Simulation summary

When Mn2O3 (phase not stated) is measured, the Néel temperature is 80 K. orthorhombic manganese(III) oxide in Pbcn (transition: Néel) was studied in r2SCAN+U fit to orders, Monte Carlo, where its T_N from exchange constants fitted to spin-configuration energies equals 106 K.

Within r2SCAN+U fit to orders, Monte Carlo, Ni7O8 in Fm-3m (transition: Néel) is found to have a T_N from exchange constants fitted to spin-configuration energies of 302 K.

Within r2SCAN fit to orders, Monte Carlo, VO in Cmcm (transition: Néel) is found to have a T_N from exchange constants fitted to spin-configuration energies of 1161 K.

Experimentally, PdF2 (P42/mnm) has a Néel temperature of 217 K (rutile). Within r2SCAN fit to orders, Monte Carlo, rutile-type PdF2 in P42/mnm (transition: Néel) is found to have a T_N from exchange constants fitted to spin-configuration energies of 301 K.

MnPtF6 in Fm-3m (transition: Néel) was studied in r2SCAN+U fit to orders, Monte Carlo, where its T_N from exchange constants fitted to spin-configuration energies equals 61 K.

Measurements on Mn2P2O7 (C2/m) find a Néel temperature of 13 K. thortveitite-type manganese pyrophosphate (transition: Néel) was studied in r2SCAN+U fit to orders, Monte Carlo, where its T_N from exchange constants fitted to spin-configuration energies equals 12 K.